First-principles data

CuAlSi₂P₄ (#82) by HSE06 with spin-orbit coupling where it matters, at 300 K => hole density-of-states effective mass (HSE06) 0.91 m_e
YNiRu₂B (#123) by r2SCAN => elastic constant C11 388 GPa, elastic constant C12 105 GPa, elastic constant C13 100 GPa, elastic constant C33 327 GPa, elastic constant C44 79.3 GPa, elastic constant C66 81.9 GPa
Y₅CuIn₄ (#123) by PET-OMat-S (machine-learned potential) => shear modulus (VRH average) 29.23 GPa, modulus of elasticity (Hill average) 75.07 GPa, C11 87.81 GPa, C12 36.57 GPa, C13 49.31 GPa, C33 75.96 GPa
AuAl₅S₈ (#216), for T = 600 K by r2SCAN => lattice thermal conductivity 1.3 W m⁻¹ K⁻¹, isotopically pure lattice thermal conductivity 1.3 W m⁻¹ K⁻¹, lattice thermal conductivity including grain-boundary scattering (100 nm grains) 1.2 W m⁻¹ K⁻¹, lattice component of thermal diffusivity 0.60 mm²/s, heat capacity at constant volume (Cv) 2.17 MJ/(m³ K), specific-heat-weighted anharmonic phonon linewidth in percent of frequency 6.0
VBr3, sheet, on the lattice of VCl3 by HSE06 => EA 4.83 eV
AgIn5Se8 (P-42m) by PET-OMAD-S+D3(BJ) (machine-learned potential) => shear modulus (VRH average) 14.55 GPa, modulus of elasticity (Hill average) 38.74 GPa, C11 49.12 GPa, C12 35.06 GPa, C13 29.75 GPa, C33 57.74 GPa
W(111) (Im3̄m)/orthorhombic SnS(100) junction by r2SCAN+rVV10 (remark: this method failed a lab check: work of separation) => separation work 2.43 J/m2
amorphous Zr0.8Nb0.2O2.1 on GaN by r2SCAN with hybrid band edges (remark: a learned potential made the glass; this method failed a lab check: barrier for electrons) => CBM of the insulator relative to the semiconductor 1.119 eV
Ca₂YNpO₆ (#146) by r2SCAN => DOS effective mass md* of the conduction band 9.5 m_e, electron effective density of states (Nc) at 300 K 7.3e+20 cm^-3, separation between the lowest conduction band and the next one of the same spin 0.01 eV, energy offset to the CBM of the other spin channel 0.50 eV, mh* 36 m_e, mh* (DOS) 16 m_e
NbNi₂Zn (#123) by r2SCAN => ΔHf -0.22 eV/atom
Ca₂Pd₃PtSn₄ (#115) by r2SCAN => mean Ca Bader volume 15.2 Å^3, mean Pd Bader volume 24.2 Å^3, mean Pt Bader volume 26.4 Å^3, mean Sn Bader volume 23.4 Å^3
PdGa₂I₈ (#12) by r2SCAN+rVV10 => elastic constant C44 3.9 GPa, elastic constant C55 10.5 GPa, elastic constant C66 4.9 GPa, elastic constant C15 7.0 GPa, elastic constant C25 0.0 GPa, elastic constant C35 1.4 GPa